## triclinic C₉H₁₀AgClN₆O₄ in P-1, #2
r2SCAN with spin–orbit coupling results
VB spin splitting: 0.00 meV
valence-band spin-splitting constant: 0.00 eV Å
spin-splitting energy ΔE (CB): 0.00 meV
conduction band spin splitting parameter αc: 0.00 eV Å

## BeTe in P-3m1
r2SCAN with spin–orbit coupling results
VB spin splitting: 0.00 meV
valence-band spin-splitting constant: 0.00 eV Å
spin-splitting energy ΔE (CB): 0.00 meV
conduction band spin splitting parameter αc: 0.00 eV Å

## rhombohedral zinc aluminum selenide (Zn₃Al₂Se₆) in R3, #146
r2SCAN with spin–orbit coupling results
VB spin splitting: 26 meV
spin-splitting energy ΔE (CB): 0.00 meV
conduction band spin splitting parameter αc: 0.08 eV Å

## RbSnIO6 in P6322
r2SCAN with spin–orbit coupling results
VB spin splitting: 0.00 meV
spin-splitting energy ΔE (CB): 0.00 meV

## monoclinic C₁₂H₂₂N₂O₃S in Pc, #7
r2SCAN with spin–orbit coupling results
VB spin splitting: 0.00 meV
spin-splitting energy ΔE (CB): 0.00 meV

## rhombohedral Ba₂CdTeO₆ in R-3, #148
r2SCAN with spin–orbit coupling results
VB spin splitting: 0.00 meV
valence-band spin-splitting constant: 0.00 eV Å
spin-splitting energy ΔE (CB): 0.00 meV
conduction band spin splitting parameter αc: 0.00 eV Å

## AuSiP in R3m
r2SCAN with spin–orbit coupling results
VB spin splitting: 15 meV
valence-band spin-splitting constant: 0.22 eV Å
spin-splitting energy ΔE (CB): 88 meV

## SrGeS3 in C2/m
r2SCAN with spin–orbit coupling results
VB spin splitting: 0.00 meV
valence-band spin-splitting constant: 0.00 eV Å
spin-splitting energy ΔE (CB): 0.00 meV
conduction band spin splitting parameter αc: 0.00 eV Å

## monoclinic C₁₂H₁₃NO₃ in P2₁, #4
r2SCAN with spin–orbit coupling results
VB spin splitting: 0.00 meV
spin-splitting energy ΔE (CB): 0.00 meV

## cubic Sr₄SiP₄ in P-43n, #218
r2SCAN with spin–orbit coupling results
VB spin splitting: 0.00 meV
spin-splitting energy ΔE (CB): 0.00 meV

## cubic sodium tin chloride (Na₆SnCl₈) in Fm-3m, #225
r2SCAN with spin–orbit coupling results
VB spin splitting: 0.00 meV
valence-band spin-splitting constant: 0.00 eV Å
spin-splitting energy ΔE (CB): 0.00 meV
conduction band spin splitting parameter αc: 0.00 eV Å

## triclinic rubidium dimolybdate in P-1, #2
r2SCAN with spin–orbit coupling results
VB spin splitting: 0.00 meV
valence-band spin-splitting constant: 0.00 eV Å
spin-splitting energy ΔE (CB): 0.00 meV
conduction band spin splitting parameter αc: 0.00 eV Å